Calculated properties

formula & space group & system & functional & remark & midgap formation energy [eV] \\
\hline
monoclinic GaAlO3 & - & Cr-on-Ga substitution (CrGa), under the most favorable growth conditions for the defect & r2SCAN with HSE06 band edges & - & 1.32 \\
SiC & P6_3mc & B-on-C substitution (BC), 2a (0, 0, 0.17), allowed μi giving the lowest defect ΔHf & r2SCAN with HSE06 band edges & - & 1.48 \\
KLi4NbO5 & P-1 & interstitial H, in the growth that favours it most & r2SCAN with HSE06 band edges & further charges may be stable & 1.16 \\
CuC2N3 & Cmcm & Li in an interstitial position (Li_i), chemical potential limit: equilibrium with host decomposition phases & r2SCAN+rVV10 with HSE06 band edges & further charges may be stable & 0.51 \\
CoNbO4 & C2/m & O vacancy, site 4i at 0.26 0 0.64, in equilibrium with the phases into which the crystal would decompose & r2SCAN with HSE06 band edges & further charges may be stable & 2.38 \\
AgIr(SO4)2 & C2/m & Ir on the Ag site (IrAg), under the most favorable growth conditions for the defect & r2SCAN with HSE06 band edges & further charges may be stable & 4.25 \\
Y2Mo4O15 & P2_1/c & Mo on the Y site (MoY), under the most favorable growth conditions for the defect & r2SCAN with HSE06 band edges & further charges may be stable & 1.06 \\
Zn2TiO4 & P4_322 & Zn-site vacancy (VZn), 4a (0, 0.24, 0), allowed μi giving the lowest defect ΔHf & r2SCAN with HSE06 band edges & - & 1.07 \\
Ba2P2TeO9 & P-1 & N on O's site, site 2i at 0.47 0.7 0.81, in the growth that favours it most & r2SCAN with HSE06 band edges & - & 3.02 \\
NaAgZnF4 & Imma & Ag-site vacancy (VAg), under the most favorable growth conditions for the defect & r2SCAN with HSE06 band edges & further charges may be stable & 0.29 \\
hexagonal ZnTe & P6_3mc & Co-on-Zn substitution (CoZn), under the most favorable growth conditions for the defect & r2SCAN+rVV10 with HSE06 band edges & - & 0.41 \\
CsSb(PO4)2 & P-3 & O vacancy, site 2d at 1/3 2/3 0.15, in the growth that favours it most & r2SCAN with HSE06 band edges & further charges may be stable & 2.19 \\
CuZn2AlS4 & I-42m & N-on-S substitution (NS), under the most favorable growth conditions for the defect & r2SCAN with HSE06 band edges & further charges may be stable & 1.90 \\
InGa7As8 & F-43m & In-site vacancy (VIn), under the most favorable growth conditions for the defect & r2SCAN with HSE06 band edges & - & 2.45 \\
Sr7Hf(BO3)6 & R-3 & F-on-O substitution (FO), 18f site at (0.01, 0.74, 0.8), most favorable growth conditions for the defect & r2SCAN with HSE06 band edges & further charges may be stable & 0.53 \\
NaSmSe2 & R-3m & Na-site vacancy (VNa), under the most favorable growth conditions for the defect & r2SCAN+rVV10 with HSE06 band edges & further charges may be stable & 0.56 \\
wurtzite-derived Mg2SbN3 & Cmc2_1 & Mg-site vacancy (VMg), chemical potential limit: equilibrium with host decomposition phases & r2SCAN with HSE06 band edges & further charges may be stable & 3.89 \\
Ti2RhIrAs2 & Pm & Ge-on-As substitution (GeAs), 1b position, fractional coordinates 0.62, 0.5, 0.38, optimal growth conditions for forming the defect & r2SCAN with HSE06 band edges & - & -0.51 \\
Zn2VN3 & Cmc21 & V on Zn's site, in equilibrium with the phases into which the crystal would decompose & r2SCAN with HSE06 band edges & further charges may be stable & 0.28 \\
luzonite-type InGa3P4 & - & Ga-site vacancy (VGa), under the most favorable growth conditions for the defect & r2SCAN with HSE06 band edges & further charges may be stable & 2.99 \\
SrCuSbOSe2 & P21/m & Sn on Sb's site, in the growth that favours it most & r2SCAN with HSE06 band edges & - & 0.32 \\
Ruddlesden–Popper Nd2Ti2O5S2 & - & O-site vacancy (VO), Wyckoff site 8g, x = 0, y = 0.5, z = 0.1, growth conditions minimizing the defect's E_form & r2SCAN with HSE06 band edges & further charges may be stable & 0.10 \\
HgZnS2 & Pmn2_1 & S interstitial (S_i), under the most favorable growth conditions for the defect & r2SCAN with HSE06 band edges & - & 1.66 \\
La3BeAlS7 & P63 & Mg on Al's site, in the growth that favours it most & r2SCAN with HSE06 band edges & - & -0.63 \\
rhombohedral Al4C3 & - & P-on-C substitution (PC), 3a (0, 0, 0), allowed μi giving the lowest defect ΔHf & r2SCAN with HSE06 band edges & - & 0.92 \\
Mg5(BO3)3F & Pnma & Si-on-B substitution (SiB), position 8d, fractional coordinates 0.07, 0.58, 0.04, growth limit with the lowest E_form for this defect & r2SCAN with HSE06 band edges & - & 0.74 \\
LiBaAs & P-6m2 & Mg-on-Li substitution (MgLi), under the most favorable growth conditions for the defect & r2SCAN+rVV10 with HSE06 band edges & - & 0.01 \\
IrP2 & P2_1/c & Se-on-P substitution (SeP), site 4e, (x, y, z) = (0.34, 0.62, 0.13), μ limit with the lowest defect E_form & r2SCAN with HSE06 band edges & further charges may be stable & 0.47 \\
ZrNBr & R-3m & interstitial Br, in the growth that favours it most & r2SCAN+rVV10 with HSE06 band edges & - & 4.33 \\
Zn3SeS2 & Cc & S on the Zn site (SZn), 4a (0.02, 0.41, 0.01), allowed μi giving the lowest defect ΔHf & r2SCAN with HSE06 band edges & - & 2.78 \\
Te2Se & P6_3mc & P-on-Se substitution (PSe), under the most favorable growth conditions for the defect & r2SCAN+rVV10 with HSE06 band edges & - & 1.27 \\
Ba2Si & Pnma & Na-on-Ba substitution (NaBa), Wyckoff position 4c at (0.15, 0.25, 0.58), growth conditions giving the defect its lowest formation energy & r2SCAN with HSE06 band edges & - & 0.53 \\